{"formula": "Pt2BeGa2Si", "sg": "R3m", "xc": "DFT-r2SCAN", "net magnetic moment [μB/atom]": 0.00}
{"formula": "LiCa2Pt", "sg": "Fm-3m", "xc": "DFT-PBE", "density [g/cm³]": 5.05, "energy above competing phases [meV/atom]": 64, "cohesive energy [eV/atom]": 3.26, "states at Fermi level [per eV per atom]": 0.68}
{"formula": "sodium hexachloroniobate (NaNbCl6)", "sg": "R3", "xc": "DFT-HSE06", "calculated least direct gap [eV]": 3.41}
{"formula": "Li2TiVN3", "sg": "R3m", "xc": "DFT-r2SCAN", "largest atomic moment [μB]": 1.02, "magnetisation [T]": 0.00, "size of the spin polarisation at Fermi level [%]": 0.0, "lead of parallel spins over the best other order [meV per magnetic atom]": -91}
{"formula": "Y4CdCl12", "sg": "C2/m", "xc": "DFT-HSE06", "calculated band gap [eV]": 0.81}
{"formula": "BaNi2S3", "sg": "Cmcm", "xc": "DFT-r2SCAN", "formation energy [eV/atom]": -1.06}
{"formula": "ScAu2Mg", "sg": "Fm-3m", "xc": "PET-OMAD-S (machine-learned potential)", "longitudinal speed of sound in a polycrystal [km/s]": 3.772, "transverse speed of sound in a polycrystal [km/s]": 1.895, "elastic Debye temperature [K]": 241.7}
{"formula": "NaAlGeO4", "sg": "P63", "xc": "r2SCAN+rVV10", "volume [Å³/atom]": 13.0}
{"formula": "YScGaN3", "sg": "P3m1", "xc": "GW (G0W0 from PBE)", "calculated band gap [eV]": 1.53}
{"formula": "In2AlP2Sb", "sg": "I-4m2", "xc": "revTPSS", "hole mass (harmonic mean over directions) [m_e]": 0.144}
{"formula": "NaNCO", "sg": "R3m", "case": "(0001) biaxial strain, ε = +2%", "xc": "DFT-r2SCAN", "hole mass (harmonic mean over directions) [m_e]": 2.420, "energy relative to the unstrained cell [meV/atom]": 1.152, "mean in-plane stress, positive in tension [GPa]": 0.844}
{"formula": "Cu3Te2", "sg": "P4mm", "xc": "DFT-r2SCAN", "volume [Å³/atom]": 19.6}
{"formula": "10^18.8 cm⁻³ Zn-doped GaSb from growth at 400 °C and anion share 0.6", "xc": "HSE (33% exact exchange) defect energies in mass action", "log10 of the holes per cm³": 18.80, "log10 of the solubility per cm³": 20.28, "supersaturation [eV]": -0.531}
{"formula": "BiSbTe3", "case": "nanosheet, bilayer, parallel stacking, Te over Te", "xc": "PET-OMAD-S+D3(BJ) (machine-learned potential)", "binding energy of the two layers [J/m²]": 0.385}
{"formula": "BAlN2", "sg": "P-4m2", "xc": "GW (G0W0 from PBE)", "calculated band gap [eV]": 4.52}
{"formula": "BaTcBr6", "sg": "R-3m", "xc": "r2SCAN+rVV10", "density [g/cm³]": 4.83, "energy above competing phases [meV/atom]": 37, "cohesive energy [eV/atom]": 3.50}
{"formula": "LaMgAg2", "sg": "Fm-3m", "xc": "DFT-r2SCAN", "density [g/cm³]": 6.65, "cohesive energy [eV/atom]": 3.10, "states at Fermi level [per eV per atom]": 1.10}
{"formula": "WMoN", "sg": "R3m", "xc": "DFT-r2SCAN", "resistivity times mean free path, ρλ (in the basal plane) [10⁻¹⁶ Ω m²]": 9.989, "resistivity times mean free path, ρλ (along c) [10⁻¹⁶ Ω m²]": 14.30}
{"formula": "CsCuTe", "sg": "P63/mmc", "xc": "r2SCAN+rVV10", "remark": "without LO-TO splitting", "highest zone-center phonon frequency [cm-1]": 174}
{"formula": "Sr2SnTe3", "sg": "Imm2", "xc": "DFT-r2SCAN", "density [g/cm³]": 5.13, "energy above competing phases [meV/atom]": 23, "cohesive energy [eV/atom]": 3.70}
{"formula": "BN", "sg": "F-43m", "case": "at 6 GPa", "measured": "BN (cubic, F-43m) at ambient pressure: electron mobility 200 cm²/(V s) (300 K), hole mobility 500 cm²/(V s) (300 K)", "xc": "PBEsol on HSE06 bands with spin–orbit coupling", "electron mobility at 300 K (mean over directions) [cm²/(V s)]": 1295, "hole mobility at 300 K (mean over directions) [cm²/(V s)]": 382.6}
{"formula": "triclinic CaGe2O5", "case": "gap: G0W0, wavelength: 589, thickness: 500", "xc": "an independent-particle absorption spectrum (r2SCAN, shifted to G0W0's gap)", "calculated height of the onset of absorption above the band gap [eV]": 0.44, "refractive index at 589 nm": 1.80, "birefringence at 589 nm": 0.042}
{"formula": "Lu2FeNi3Al2", "sg": "Pn-3m", "xc": "DFT-r2SCAN", "formation energy [eV/atom]": -0.38}
{"formula": "TaCuAl", "sg": "Cmcm", "xc": "DFT-PBE", "net magnetic moment [μB/atom]": 0.00}
{"formula": "DySCl", "sg": "Pmmn", "xc": "r2SCAN+rVV10", "remark": "4f moments left out", "net magnetic moment [μB/atom]": 0.00}
{"formula": "Ta4As3P", "sg": "C2", "xc": "DFT-PBEsol", "formation energy [eV/atom]": -0.69}
{"formula": "LaPtAu", "sg": "P63/mmc", "xc": "DFT-r2SCAN", "net magnetic moment [μB/atom]": 0.00}
{"formula": "Li5MoNAs2", "sg": "P4/mmm", "xc": "MACE-MPA-0 (machine-learned potential)", "shear modulus (Hill average) [GPa]": 36.22, "Young's modulus (Hill average) [GPa]": 90.80, "elastic constant C11 [GPa]": 85.73, "elastic constant C12 [GPa]": 34.81, "elastic constant C13 [GPa]": 34.53, "elastic constant C33 [GPa]": 212.9}
{"formula": "quartz-type boron phosphate", "sg": "P3121", "xc": "the Bethe-Salpeter equation (on r2SCAN's bands)", "binding energy of the lowest singlet exciton by the Bethe-Salpeter equation [eV]": 1.163, "separation of the lowest singlet from the first that isn't dark [meV]": 78, "height of the lowest singlet exciton above the lowest triplet [meV]": 471.4}
{"formula": "LiCo3B2", "sg": "P6/mmm", "xc": "DFT-PBE", "net magnetic moment [μB/atom]": 0.05}
{"formula": "Sc4Ir5In", "sg": "P4/m", "xc": "DFT-PBE", "energy above competing phases [meV/atom]": 6}
{"formula": "AgCu3I4", "sg": "P-43m", "xc": "DFT-HSE06", "calculated least direct gap [eV]": 2.74}